DFT results

r2SCAN+rVV10 predicts that monoclinic vanadium copper phosphide VCu3P2 in C2/m has a density of 6.71 g/cm3, a decomposition energy ΔEd (compound minus competing phases) of 61 meV per atom, an atomisation energy per atom of 4.38 eV/atom and a total density of states (TDOS) at EF of 0.23 per eV per atom.
DFT (r2SCAN) predicts that tetragonal scandium manganese nickel phosphide ScMnNiP2 in I-4m2 has a mean atomic volume of 13.6 Å^3/atom.
r2SCAN+rVV10 with dielectric-dependent hybrid r2SCAN band edges gives the F-43m InP(110)/I-42d AgInS2(110) interface, lattice match 2 (remark: not checked against measurements) a VBO (InP − AgInS2) of 0.54 eV and a CBO (InP − AgInS2) of 0.32 eV.
DFT (r2SCAN) predicts that tetragonal thulium ruthenium silicide TmRu2Si2 in I4/mmm has a single-crystal elastic constant C11 of 291 GPa, a single-crystal elastic constant C12 of 132 GPa, a single-crystal elastic constant C13 of 108 GPa, a single-crystal elastic constant C33 of 253 GPa, a single-crystal elastic constant C44 of 72.7 GPa and a single-crystal elastic constant C66 of 127 GPa.
phonons at Γ and the response to a field (r2SCAN+rVV10) predicts that tetragonal Ga2GeSe in I-42d has a DC dielectric constant specified in the AMSET settings of 15.5 and an effective polar optical phonon energy of 27 meV.
DFT (r2SCAN) predicts that La2Ta3O8S2 in Pnnm (at 300 K) has an upper cut-off frequency enclosing 50% of the integrated spectral thermal conductivity κ(ω) of 47 1/cm and an upper cut-off frequency enclosing 90% of the integrated spectral thermal conductivity κ(ω) of 159 1/cm.
r2SCAN with spin–orbit coupling gives p-type transport in monticellite (CaMgSiO4) in Pnma a thermopower at 300 K for a doping level of 1e+18 cm⁻³ of 745 uV/K, a thermopower at 300 K for a doping level of 1e+19 cm⁻³ of 547 uV/K, a thermopower at 300 K for a doping level of 1e+20 cm⁻³ of 350 uV/K and a thermopower at 300 K for a doping level of 1e+21 cm⁻³ of 166 uV/K.
r2SCAN+rVV10 predicts that the (010) face of triclinic C6H6CdN10O2S in P-1 (outermost layer H, subsurface a half-occupied layer of H and O) has an E_surf of 0.12 J m-2.
r2SCAN+rVV10 gives orthorhombic Rb3NbTe2Se2 in Fmm2 an electron density-of-states effective mass of 1.1 m0, an effective density of states in the conduction band at 300 K of 3e+19 per cm³, an energy separation between the two lowest conduction bands of 0.11 eV, an effective hole mass of 1.1 m0, a hole density-of-states effective mass of 1.2 m0 and an effective density of states at the valence band edge at 300 K of 3.3e+19 per cm³.
r2SCAN+U predicts that Tl2WF6 in P21/c has a formation energy from the elements of -2.43 eV/atom.
HSE06 with spin–orbit coupling predicts that electron carriers in monoclinic CdSbP in C2 has a peak relaxation-time-normalized power factor at 300 K of 4.5 ×10¹⁰ W/(m K² s), a peak relaxation-time-normalized power factor at 600 K of 15 ×10¹⁰ W/(m K² s) and a peak relaxation-time-normalized power factor at 900 K of 30 ×10¹⁰ W/(m K² s).
DFT (r2SCAN) predicts that orthorhombic vanadium nickel phosphide V3NiP2 in Pmc21 has a total magnetic moment per atom of 0.00 Bohr magnetons per atom.
DFT (r2SCAN) gives Zr2Zn2In in Cmmm an ωp of 3.34 eV, an rms band velocity at the Fermi level of 4.26 ×10⁵ m/s, a product of electrical resistivity ρ and carrier mean free path λ of 19.4 ×10⁻¹⁶ Ω m², a smallest principal plasma frequency of 3.03 eV, a maximum Drude plasma frequency of 3.76 eV and an electrical resistivity times electron mean free path (ρ·λ) for transport along the best axis of 15.6 ×10⁻¹⁶ Ω m².
DFT (r2SCAN) predicts that hexagonal Ba2Au3In6 intermetallic in P-62m has an average Bader charge of Ba of 1.32 e, an average Bader charge of Au of -1.13 e and an average Bader charge of In of 0.13 e.
r2SCAN+rVV10 gives monoclinic TeSeO in P21/m a density of 5.98 g/cm3.
HSE06+D3 gives HRhS2 in Pmn21 (+1.6% biaxial strain in the (010) plane, other dimensions held) a calculated lowest direct band-gap energy E_dir of 1.658 eV, a strain energy Es of 4.945 meV per atom and a ⟨σ∥⟩ (tension positive) of 3.212 GPa.
derived from HSE06, and from the study of self-trapping (r2SCAN, with the carrier's self-interaction removed), with any spin-orbit correction gives KBaCeTaO6 in F-43m a calculated electron polaron level relative to the valence band maximum, with any spin-orbit correction to Eg of 2.35 eV.
DFT (r2SCAN) predicts that Ni2Pd6Zn in Fmmm has an electric field gradient Vzz at Ni of 4.55 ×10²¹ V/m², a ηQ(Ni) of 0.21, a modulus of the nickel nuclear quadrupole coupling e²Qq/h of 17.8 MHz, a highest Ni NQR frequency of 8.97 MHz, an electric field gradient Vzz at Zn of -0.97 ×10²¹ V/m² and a ηQ(Zn) of 0.08.
hybrid DFT (HSE06) gives F_{S}–C_{S} in molybdenite (MoS2) in P63/mmc a charge-state transition level (0/1-) referenced to the VBM of 0.41 eV, a charge-state transition level (0/1-) under the CBM of 1.03 eV, a charge-state transition level (1-/2-) referenced to the VBM of 1.38 eV and a charge-state transition level (1-/2-) under the CBM of 0.06 eV.
DFT (r2SCAN) predicts that the (001) face of β-CsBiS2 in P21/c (d_slab = 7.2 Å) has a surface ionisation energy of 4.57 eV.
DFT (r2SCAN) predicts that tetragonal palladium aluminum chromium oxide PdAlCrO6 in P42nm (at T = 600 K) has an intragrain lattice thermal conductivity along a for a grain size of 100 nm of 7.4 W m-1 K-1, a lattice thermal conductivity along the b axis within a single 100 nm grain of 7.4 W m-1 K-1 and a lattice thermal conductivity along the c axis within a single 100 nm grain of 8.7 W m-1 K-1.
DFT (r2SCAN) predicts that keatite (SiO2) in P43212 (remark: signs depend on the cell's orientation) has an ionic contribution to the clamped EO tensor element r41 of 0.15 pm/V.
r2SCAN+rVV10 gives monoclinic C4H10Cl2N10Zn in C2/c a H 1s electron count per atom (filled states) of 0.5, an occupied H 1s band centre relative to the VBM of -7.57 eV, a Cl 3p electron count per atom (filled states) of 5.7 and an occupied Cl 3p band centre relative to the VBM of -1.94 eV.
r2SCAN+rVV10 gives the (01-15) face of rhombohedral Ge2Se3 in R-3m (outermost layer a half-occupied layer of Ge2Se, subsurface Se) an E_surf of 0.41 J m-2.
r2SCAN with HSE06 band edges predicts that the point defect H_{i} in monoclinic barium aluminum fluoride BaAlF5 in P21/c has a charge-state transition level (1+/1-) referenced to the VBM of 6.51 eV and a charge-state transition level (1+/1-) under the CBM of 3.16 eV.
DFT (r2SCAN) gives Ba3NiZn3 in C2/m a rigidity modulus of 7.6 GPa, a Young's modulus of 20.6 GPa, a Poisson's ratio of 0.35, a density of 5.28 g/cm3, an incompressibility K of 22.0 GPa and an A^U of 0.77.
r2SCAN+rVV10 gives LiGaI4 in P21/c an average Bader charge of Li of 0.91 e, an average Bader charge of Ga of 1.05 e and an average Bader charge of I of -0.49 e.
DFT (r2SCAN) gives hexagonal Ti5Si3C in P63/mcm a Ti 3d electron count per atom (filled states) of 3.0, an occupied Ti 3d band center relative to the Fermi level of -1.97 eV, a Si 3p electron count per atom (filled states) of 3.1, an occupied Si 3p band center relative to the Fermi level of -2.99 eV, a C 2p electron count per atom (filled states) of 3.3 and an occupied C 2p band center relative to the Fermi level of -3.52 eV.
r2SCAN+rVV10 gives tetragonal Ca2AlO3Br in P4/nmm a layer exfoliation energy of 17.6 meV Å⁻², an energy cost per atom of exfoliating a layer of 17 meV per atom, an ionisation energy I of the free-standing layer of 6.79 eV and an electron affinity (EA) of a single layer of 2.21 eV.
r2SCAN shifted to the HSE06 gap gives monoclinic CuSnAsSe3 in P21/m a calculated optical absorption onset relative to Eg of 0.07 eV, an optical absorption edge at 10 μm⁻¹ (direct transitions only) of 1.38 eV, a direct-transition absorption coefficient α(589 nm) of 69 per μm and an ideal solar cell efficiency for a 0.5 μm thick absorber with direct absorption only of 23.4 %.
r2SCAN+U+rVV10 shifted to the HSE06 gap predicts that monoclinic Co(OH)2 in C2/m has a refractive index n at 23° from [100] (λ = 589 nm) of 1.75, an index of refraction for b-polarized light (589 nm) of 1.77 and a refractive index n for 589 nm light polarised at 46° to the c axis of 1.77.
r2SCAN with spin–orbit coupling predicts that electron carriers in monoclinic calcium magnesium selenide CaMg5Se6 in C2/m has a thermopower at 600 K for a doping level of 1e+18 cm⁻³ of -541 uV/K, a thermopower at 600 K for a doping level of 1e+19 cm⁻³ of -345 uV/K, a thermopower at 600 K for a doping level of 1e+20 cm⁻³ of -168 uV/K and a thermopower at 600 K for a doping level of 1e+21 cm⁻³ of -54 uV/K.